{"compound": "In2NiF4", "space_group": "I4/mmm", "method": "PBEsol", "remark": "not the ground state", "unit-cell volume [Å³]": 222.8, "number of formula units Z": 2}
{"compound": "cubic cesium potassium arsenide (CsK2As)", "space_group": "Fm-3m, #225", "method": "PBEsol+D3", "unit-cell volume [Å³]": 538.7, "number of formula units Z": 4}
{"compound": "orthorhombic Ba4Au2CuAgAs4", "space_group": "Imm2, #44", "method": "r2SCAN+rVV10", "unit-cell volume (24 atoms) [Å³]": 637.9, "volume per atom [Å³]": 26.58}
{"compound": "C11b NbSi2", "method": "r2SCAN", "unit-cell volume (6 atoms) [Å³]": 87.78}
{"compound": "antiperovskite Sc3InN", "method": "PBE", "unit-cell volume [Å³]": 89.30, "number of formula units Z": 1, "volume per atom [Å³]": 17.86}
{"compound": "Li2WPd9", "space_group": "P4/mmm", "method": "HSE06", "unit-cell volume (Z = 1) [Å³]": 175.8}
{"compound": "La2YCu3O8", "space_group": "P4/mmm", "method": "r2SCAN", "unit-cell volume [Å³]": 162.5, "number of atoms in the cell": 14, "volume per atom [Å³]": 11.61}
{"compound": "monoclinic Ca3Ga4Al2 intermetallic", "space_group": "C2/m, #12", "method": "SOGGA11", "unit-cell volume (18 atoms) [Å³]": 437.0, "volume per atom [Å³]": 24.28}
{"compound": "K2(NH3)H2", "space_group": "Cm", "method": "r2SCAN+rVV10", "unit-cell volume [Å³]": 238.9, "number of formula units Z": 2, "volume per atom [Å³]": 14.93}
{"compound": "rhombohedral sodium chloride (NaCl3)", "space_group": "R-3m, #166", "method": "vdW-DF-cx", "unit-cell volume (hexagonal axes, 12 atoms) [Å³]": 352.8, "volume per atom [Å³]": 29.40}
{"compound": "orthorhombic cesium vanadium sulfide (CsVS3)", "space_group": "C2221, #20", "method": "PET-OMat-S (machine-learned potential)", "unit-cell volume [Å³]": 555.9, "number of atoms in the cell": 20, "volume per atom [Å³]": 27.79}
{"compound": "monoclinic Ba2H2Br3Cl", "space_group": "Pm, #6", "method": "PBEsol", "unit-cell volume [Å³]": 214.0, "number of formula units Z": 1}
{"compound": "orthorhombic AgGa2AsSeS", "space_group": "C2221, #20", "method": "WC", "unit-cell volume (24 atoms) [Å³]": 556.2, "volume per atom [Å³]": 23.18}
{"compound": "Pu2C3-type Y2C3", "method": "r2SCAN", "unit-cell volume [Å³]": 560.0, "number of formula units Z": 8}
{"compound": "Ga2Al2Sb3As", "space_group": "R3m", "method": "PET-OMAD-S (machine-learned potential)", "unit-cell volume (hexagonal axes) [Å³]": 656.9, "number of formula units Z": 3}
{"compound": "hexagonal ordered ZrTe0.5Se0.5", "space_group": "P-6m2, #187", "method": "optB86b-vdW", "unit-cell volume [Å³]": 87.32, "number of atoms in the cell": 4, "volume per atom [Å³]": 21.83}
{"compound": "SrCoSi", "space_group": "P4/nmm", "method": "MACE-MPA-0 (machine-learned potential)", "unit-cell volume (Z = 2) [Å³]": 135.5, "volume per atom [Å³]": 22.58}
{"compound": "orthorhombic Li4(SO4)S", "space_group": "Ima2, #46", "method": "r2SCAN", "unit-cell volume (Z = 4) [Å³]": 531.2, "volume per atom [Å³]": 13.28}
{"compound": "monoclinic calcium zinc oxide (CaZn4O5)", "space_group": "C2/m, #12", "method": "MACE-MPA-0 (machine-learned potential)", "unit-cell volume [Å³]": 219.5, "number of atoms in the cell": 20}
{"compound": "RbMoO3F", "space_group": "P2/m", "method": "LDA", "unit-cell volume [Å³]": 192.2, "number of atoms in the cell": 12}
{"compound": "monoclinic Pd7Ga3 intermetallic", "space_group": "C2/m, #12", "method": "r2SCAN", "unit-cell volume (20 atoms) [Å³]": 293.1}
{"compound": "cubic strontium lead oxide (Sr3PbO4)", "space_group": "Pm-3m, #221", "method": "TM", "unit-cell volume [Å³]": 138.5, "number of formula units Z": 1}
{"compound": "monoclinic potassium ytterbium nickel oxide (KYb2NiO5)", "space_group": "P21, #4", "method": "r2SCAN+U", "unit-cell volume (Z = 2) [Å³]": 224.8}
{"compound": "SrMgAl3", "space_group": "I-4m2", "method": "PBEsol", "unit-cell volume (10 atoms) [Å³]": 230.6}
{"compound": "rhombohedral nickel indium tantalum oxide (Ni2InTaO6)", "space_group": "R3, #146", "method": "r2SCAN+U", "unit-cell volume (hexagonal axes, 30 atoms) [Å³]": 332.7}
{"compound": "Mg3Ge2", "space_group": "P43212", "method": "PBEsol", "unit-cell volume (Z = 4) [Å³]": 392.1}
{"compound": "cubic cesium sodium rhodium fluoride (Cs2NaRhF6)", "space_group": "Fm-3m, #225", "method": "LDA", "unit-cell volume [Å³]": 612.4, "number of atoms in the cell": 40, "volume per atom [Å³]": 15.31}
{"compound": "tetragonal RhNi2Zn3 intermetallic", "space_group": "P4/mmm, #123", "method": "r2SCAN", "unit-cell volume [Å³]": 72.92, "number of formula units Z": 1}
{"compound": "HfAl", "space_group": "P4/mmm", "method": "r2SCAN", "unit-cell volume (2 atoms) [Å³]": 37.18, "volume per atom [Å³]": 18.59}
{"compound": "Ba2ScBiO6", "space_group": "R-3", "method": "r2SCAN", "remark": "doubtful", "unit-cell volume (hexagonal axes) [Å³]": 441.9, "number of atoms in the cell": 30}
{"compound": "C12H10Br2O3", "space_group": "P-1", "method": "r2SCAN+rVV10", "unit-cell volume [Å³]": 565.9, "number of atoms in the cell": 54}
{"compound": "monoclinic Sr3In4Ga2 intermetallic", "space_group": "C2/m, #12", "method": "MACE-MPA-0 (machine-learned potential)", "unit-cell volume [Å³]": 527.1, "number of atoms in the cell": 18}